CoSnF6 (space group R-3) | PBEsol, harmonic | top of the phonon spectrum by PBEsol: 593 cm⁻¹ | most imaginary phonon (negative, or 0 if there is none) by PBEsol: 0 cm⁻¹ | lowest optical phonon at Γ (negative if imaginary) by PBEsol: 111 cm⁻¹ | harmonic heat capacity at 298 K by PBEsol: 169.6 J/(mol K)
KGaH2 (space group Cmcm) | PBEsol, harmonic | top of the phonon spectrum by PBEsol: 1615 cm⁻¹ | most imaginary phonon (negative, or 0 if there is none) by PBEsol: 0 cm⁻¹ | frequency of the lowest optical phonon at the zone's centre by PBEsol (negative if imaginary): 84 cm⁻¹ | harmonic heat capacity at 298 K by PBEsol: 66.0 J/(mol K) | mean frequency of K's vibrations by PBEsol: 103 cm⁻¹ | root-mean-square displacement of K along one axis at 298 K by PBEsol: 0.160 Å
Cs$_{2}$LiLuCl$_{6}$ (space group Fm$\bar{3}$m) | PBEsol, harmonic | top of the phonon spectrum by PBEsol: 288 cm⁻¹ | most imaginary phonon (negative, or 0 if there is none) by PBEsol: 0 cm⁻¹ | lowest optical phonon at Γ (negative if imaginary) by PBEsol: 49 cm⁻¹ | harmonic heat capacity at 298 K by PBEsol: 240 J/(mol K) | frequency of the octahedra's tilt by PBEsol (negative if imaginary): 49 cm⁻¹
DyCuOSe (space group P4/nmm) | PBEsol, harmonic | top of the phonon spectrum by PBEsol: 596 cm⁻¹ | most imaginary phonon (negative, or 0 if there is none) by PBEsol: 0 cm⁻¹ | frequency of the lowest optical phonon at the zone's centre by PBEsol (negative if imaginary): 57 cm⁻¹ | harmonic heat capacity at 298 K by PBEsol: 89.6 J/(mol K) | mean frequency of Cu's vibrations by PBEsol: 102 cm⁻¹ | root-mean-square displacement of Cu along one axis at 298 K by PBEsol: 0.135 Å
tetragonal AgTmTe2 | PBEsol, harmonic | top of the phonon spectrum by PBEsol: 167 cm⁻¹ | most imaginary phonon (negative, or 0 if there is none) by PBEsol: 0 cm⁻¹ | frequency of the lowest optical phonon at the zone's centre by PBEsol (negative if imaginary): 41 cm⁻¹ | harmonic heat capacity at 298 K by PBEsol: 97.6 J/(mol K) | mean frequency of Ag's vibrations by PBEsol: 75 cm⁻¹ | root-mean-square displacement of Ag along one axis at 298 K by PBEsol: 0.145 Å
K$_{2}$LiCrF$_{6}$ (space group Fm$\bar{3}$m) | PBEsol, harmonic | top of the phonon spectrum by PBEsol: 590 cm⁻¹ | most imaginary phonon (negative, or 0 if there is none) by PBEsol: 0 cm⁻¹ | lowest optical phonon at Γ (negative if imaginary) by PBEsol: 88 cm⁻¹ | harmonic heat capacity at 298 K by PBEsol: 216 J/(mol K)
CsNaPdSb$_{2}$ (space group Cmcm) | harmonic phonons (PBEsol, with r2SCAN's Born charges) | top of the phonon spectrum by PBEsol: 237 cm⁻¹ | most imaginary phonon (negative, or 0 if there is none) by PBEsol: 0 cm⁻¹ | frequency of the lowest optical phonon at the zone's centre by PBEsol (negative if imaginary): 36 cm⁻¹ | harmonic heat capacity at 298 K by PBEsol: 121.5 J/(mol K) | mean frequency of Cs's vibrations by PBEsol: 58 cm⁻¹ | root-mean-square displacement of Cs along one axis at 298 K by PBEsol: 0.151 Å
alpha-gallium(III) fluoride (GaF3) | PBEsol, harmonic | top of the phonon spectrum by PBEsol: 642 cm⁻¹ | most imaginary phonon (negative, or 0 if there is none) by PBEsol: 0 cm⁻¹ | lowest optical phonon at Γ (negative if imaginary) by PBEsol: 132 cm⁻¹ | harmonic heat capacity at 298 K by PBEsol: 82.0 J/(mol K) [expt.: heat capacity = 89.01 J/(mol K) (298 K)]